Computed values

Ba7As4O (C2/m) | r²SCAN+rVV10 | elastic constant (C46): -3.6 GPa